1. Pt2GaAl2 (P-3m1), wavelength: 633, thickness: 10: PBE chroma 6, total solar absorptance of a smooth, flat surface 45 %, daylight transmittance at a film thickness of 10 nm 24 %, spectral bandwidth of optical hyperbolicity 0.00 eV, 633 nm reflectivity contrast between light polarizations 8 points
2. Al2MgGe3 (P2/m, #10), wavelength: 300, thickness: 10: PBEsol chroma 1, total solar absorptance of a smooth, flat surface 13 %, daylight transmittance at a film thickness of 10 nm 11 %, spectral bandwidth of optical hyperbolicity 0.00 eV, 300 nm reflectivity contrast between light polarizations 4 points
3. Hg4Pd5Sb (P4/mmm, #123), wavelength: 633, thickness: 10: PBEsol chroma 7, total solar absorptance of a smooth, flat surface 34 %, daylight transmittance at a film thickness of 10 nm 35 %, spectral bandwidth of optical hyperbolicity 0.00 eV, 633 nm reflectivity contrast between light polarizations 13 points
4. Zr2Mg2S5 (P-3m1, #164), wavelength: 633, thickness: 10: PBE chroma 17, total solar absorptance of a smooth, flat surface 71 %, T_vis (10 nm film) 75 %, spectral bandwidth of optical hyperbolicity 0.22 eV
5. ZnYSi (P-6m2, #187), wavelength: 510, thickness: 10: r2SCAN+rVV10 chroma 6, total solar absorptance of a smooth, flat surface 53 %, daylight transmittance at a film thickness of 10 nm 30 %, spectral bandwidth of optical hyperbolicity 0.00 eV, 510 nm reflectivity contrast between light polarizations 12 points
6. ThKSe4 (Cmmm, #65), wavelength: 633, thickness: 10: PBEsol chroma 10, total solar absorptance of a smooth, flat surface 58 %, daylight transmittance at a film thickness of 10 nm 87 %, spectral bandwidth of optical hyperbolicity 2.36 eV, 633 nm reflectivity contrast between light polarizations 72 points
7. Hg2MgSr (Fm-3m, #225), wavelength: 633, thickness: 10: PBEsol chroma 27, total solar absorptance of a smooth, flat surface 22 %, daylight transmittance at a film thickness of 10 nm 53 %, spectral bandwidth of optical hyperbolicity 0.00 eV, 633 nm reflectivity contrast between light polarizations 0 points
8. SrNiP (P63/mmc), wavelength: 633, thickness: 10: r2SCAN chroma 22, total solar absorptance of a smooth, flat surface 47 %, T_vis (10 nm film) 57 %, spectral bandwidth of optical hyperbolicity 0.89 eV
9. SnZn4KAs2 (R-3m, #166), wavelength: 633, thickness: 10: PBEsol chroma 5, total solar absorptance of a smooth, flat surface 55 %, daylight transmittance at a film thickness of 10 nm 37 %, spectral bandwidth of optical hyperbolicity 0.48 eV, 633 nm reflectivity contrast between light polarizations 6 points
10. PdMg2 (Pnma, #62), wavelength: 633, thickness: 10: r2SCAN chroma 12, total solar absorptance of a smooth, flat surface 22 %, daylight transmittance at a film thickness of 10 nm 37 %, spectral bandwidth of optical hyperbolicity 0.00 eV, 633 nm reflectivity contrast between light polarizations 4 points
11. CaGeSi (I41md, #109), wavelength: 300, thickness: 10: PBEsol chroma 8, total solar absorptance of a smooth, flat surface 40 %, T_vis (10 nm film) 34 %, spectral bandwidth of optical hyperbolicity 0.00 eV
12. AlAuLa (Imm2, #44), wavelength: 633, thickness: 10: r2SCAN chroma 1, total solar absorptance of a smooth, flat surface 44 %, daylight transmittance at a film thickness of 10 nm 25 %, spectral bandwidth of optical hyperbolicity 0.00 eV, 633 nm reflectivity contrast between light polarizations 3 points
13. BeTa3N (Cmcm, #63), wavelength: 633, thickness: 10: r2SCAN chroma 4, total solar absorptance of a smooth, flat surface 45 %, daylight transmittance at a film thickness of 10 nm 24 %, spectral bandwidth of optical hyperbolicity 0.00 eV, 633 nm reflectivity contrast between light polarizations 3 points
14. PdAsS (Pca21, #29), wavelength: 633, thickness: 10: PBEsol chroma 3, total solar absorptance of a smooth, flat surface 49 %, T_vis (10 nm film) 27 %, spectral bandwidth of optical hyperbolicity 0.00 eV
15. Al2Ga2Sr (I4/mmm, #139), wavelength: 633, thickness: 10: r2SCAN+rVV10 chroma 5, total solar absorptance of a smooth, flat surface 42 %, daylight transmittance at a film thickness of 10 nm 13 %, spectral bandwidth of optical hyperbolicity 0.09 eV, 633 nm reflectivity contrast between light polarizations 8 points
16. ZrIrSn (P-62m), wavelength: 633, thickness: 10: r2SCAN+rVV10 chroma 2, total solar absorptance of a smooth, flat surface 49 %, daylight transmittance at a film thickness of 10 nm 19 %, spectral bandwidth of optical hyperbolicity 0.45 eV, 633 nm reflectivity contrast between light polarizations 10 points
17. In3Pd4Ca (Im-3m, #229), wavelength: 633, thickness: 10: PBE chroma 8, total solar absorptance of a smooth, flat surface 33 %, daylight transmittance at a film thickness of 10 nm 40 %, spectral bandwidth of optical hyperbolicity 0.00 eV, 633 nm reflectivity contrast between light polarizations 0 points
18. AuPdNb6 (Pm-3, #200), wavelength: 633, thickness: 10: r2SCAN chroma 1, total solar absorptance of a smooth, flat surface 31 %, daylight transmittance at a film thickness of 10 nm 12 %, spectral bandwidth of optical hyperbolicity 0.00 eV, 633 nm reflectivity contrast between light polarizations 0 points, ⟨σ_abs⟩/V over the 400–700 nm band for a small sphere in H₂O 9.5 μm² per μm³
19. SnZr2N (P63/mmc, #194), wavelength: 633, thickness: 10: r2SCAN+rVV10 chroma 4, total solar absorptance of a smooth, flat surface 39 %, daylight transmittance at a film thickness of 10 nm 22 %, spectral bandwidth of optical hyperbolicity 0.00 eV, 633 nm reflectivity contrast between light polarizations 1 points
20. InMg3 (I4/mmm, #139), wavelength: 300, thickness: 10: PBEsol chroma 0.00, total solar absorptance of a smooth, flat surface 12 %, daylight transmittance at a film thickness of 10 nm 20 %, spectral bandwidth of optical hyperbolicity 0.00 eV, 300 nm reflectivity contrast between light polarizations 3 points
21. PtSr3 (I4/mcm, #140), wavelength: 633, thickness: 10: PBE chroma 9, total solar absorptance of a smooth, flat surface 48 %, T_vis (10 nm film) 43 %, spectral bandwidth of optical hyperbolicity 0.00 eV
22. Zr3CTe (Cmcm, #63), wavelength: 633, thickness: 10: PBEsol chroma 8, total solar absorptance of a smooth, flat surface 45 %, daylight transmittance at a film thickness of 10 nm 30 %, spectral bandwidth of optical hyperbolicity 0.00 eV, 633 nm reflectivity contrast between light polarizations 5 points
23. Li2AlSb (F-43m), wavelength: 250, thickness: 10: PBEsol chroma 13, total solar absorptance of a smooth, flat surface 31 %, daylight transmittance at a film thickness of 10 nm 23 %, spectral bandwidth of optical hyperbolicity 0.00 eV, 250 nm reflectivity contrast between light polarizations 0 points
24. Hg2Cd (P6/mmm), wavelength: 633, thickness: 10: r2SCAN chroma 6, total solar absorptance of a smooth, flat surface 27 %, T_vis (10 nm film) 15 %, spectral bandwidth of optical hyperbolicity 0.00 eV